{"formula": "W2RuSi3", "sg": "P212121", "xc": "r2SCAN meta-GGA", "unit-cell volume [Å³]": 334.6, "number of formula units Z": 4}